DFT results

formula & space group & case & theory & remark & result & experiment \\
\hline
AsHgK & Cmcm, orthorhombic & - & r2SCAN meta-GGA & - & ε_∞ 7.36 & - \\
Ba2Sr & Cmcm, orthorhombic & - & isotropic Eliashberg theory in PBEsol & - & superconducting T_c within the isotropic approximation to Eliashberg theory 0.0 K & - \\
L12 InSc3 & - & - & vdW-DF-C09 & - & density of states within about 0.2 eV of the Fermi energy 1.763 states/eV per atom; mean Fermi speed 1.809 10⁵ m/s & - \\
rhombohedral BaTiO3 & R3m & +3% uniaxial strain along [0001] & DFT (PBE) & - & ΔE vs. the undeformed cell 6.701 meV per atom; axial stress under uniaxial loading (tensile positive) 5.085 GPa & - \\
LaAlGe & I41md & - & r2SCAN meta-GGA & doubtful & density of states within about 0.2 eV of the Fermi energy 0.190 states/eV per atom & - \\
I2NaTl & I4/mcm, tetragonal & - & r2SCAN+rVV10 & - & E_form -1.05 eV per atom & - \\
FePTe3 & C2/m & sheet, 1 layer & rev-vdW-DF2 & - & cleaving energy 0.39 J m⁻² & - \\
Al6Ga4Sn & Immm, orthorhombic & - & DFT-LDA & - & ρ 4.86 g/cm^3; electronic DOS g(E_F) 0.41 per eV per atom & - \\
lanthanum manganite & Im-3, cubic & - & r2SCAN meta-GGA & - & magnetic moment 0.80 μB/atom & - \\
BiClO2Pb & Cmcm, orthorhombic & - & r2SCAN meta-GGA & - & ρ 8.13 g/cm^3; energy above the convex hull of competing phases -65 meV per atom; energy of cohesion 3.85 eV per atom & density = 8.16 g/cm³ (perite) \\
LiO4ScTi & Imma, orthorhombic & - & r2SCAN+U & - & ρ 3.43 g/cm^3; energy above the convex hull of competing phases 43 meV per atom & - \\
Al2Bi3Br7I2Te3 & Cm, monoclinic & - & r2SCAN+D4 & - & calculated smallest direct band-gap energy E_g,dir 1.82 eV & - \\
Ga4S3Se & P3m1, trigonal & - & HSE06 hybrid DFT & - & calculated smallest direct band-gap energy E_g,dir 2.47 eV & - \\
Li2HgSn & Fm-3m & - & r2SCAN+rVV10, from the elastic constants & - & longitudinal elastic wave velocity of the polycrystalline aggregate 2.88 km s⁻¹; transverse elastic wave velocity v_t of the polycrystalline material 1.40 km s⁻¹; Θ_D (elastic) 152 K & - \\
F8ScU & P-4, tetragonal & - & r2SCAN+U & the magnetic order is undecided & magnetic moment 0.10 μB/atom & - \\
In2SSe & R3m, rhombohedral & nanosheet, 2 layers & PBE+D3(BJ) & - & cleaving energy 0.31 J m⁻² & - \\
B1 calcium selenide & - & - & PBE+D3 & - & average volume per atom 25.9 Å3/atom & - \\
Sr2CaCd & P4mm & - & r2SCAN meta-GGA & - & ρ 3.29 g/cm^3; energy of cohesion 1.85 eV per atom & - \\
AlB2-type tantalum diboride & P6/mmm, hexagonal & - & PET-OMAD-S (machine-learned potential) & - & single-crystal elastic constant C44 222.2 GPa; highest zone-center phonon frequency of the computed cell 787.4 cm^-1; Poisson's ratio from the Hill-averaged bulk and shear moduli 0.223; polycrystalline longitudinal sound velocity 6.415 km s⁻¹; speed of sound (shear waves, polycrystal) 3.829 km s⁻¹; Debye temperature from elastic constants 605.9 K & Debye temperature = 452 K (calorimetric, low-temperature heat capacity) \\
Ga2Ni2Si & P-3m1, trigonal & (01-12) surface & RPBE & on (01−12), nearest to Si & RPBE activation energy for CO dissociation from the gas phase 1.76 eV; activation barrier E_a for CO(ads) dissociation calculated with the RPBE functional 2.72 eV; E_TS for CO dissociation in RPBE 1.76 eV; RPBE dissociative adsorption energy of CO (adjacent fragments) -0.04 eV & - \\
NbVInC & P-3m1 & - & r2SCAN meta-GGA & - & ρ 7.68 g/cm^3; energy above the convex hull of competing phases 18 meV per atom; energy of cohesion 5.74 eV per atom; electronic DOS g(E_F) 0.66 per eV per atom & - \\
Au2Br6RbTl & Cm, monoclinic & no spin & r2SCAN+rVV10 & - & ρ 6.06 g/cm^3; energy of cohesion 2.70 eV per atom & - \\
Ba2RhGe & Amm2 & - & r2SCAN meta-GGA & - & magnetic moment 0.00 μB/atom & - \\
Ag2Cl3K & Immm, orthorhombic & - & r2SCAN+rVV10 & - & magnetic moment 0.00 μB/atom & - \\